DFT results

Calculations on Cu$_4$AuLa (#216) with GGA-PBEsol yield a ρ of 10.62 g/cm3, a mean nearest-neighbour distance of 2.658 Å, a unit cell dimension a of 7.173 Å and an average nearest-neighbor distance at the 16-coordinate La site of 3.010 Å.

Calculations on melt-quenched amorphous Si-Sr-O (cation ratio Si:Sr = 74:26) with r2SCAN+rVV10 (remark: a learned potential made the glass) yield a mass density of 2.969 g/cm3, a tensile modulus of 57.656 GPa, an average cation CN of 4.630, a bond length (mean) of 1.975 Å and a formation energy per atom (E$_{form}$) of -3.074 eV atom⁻¹.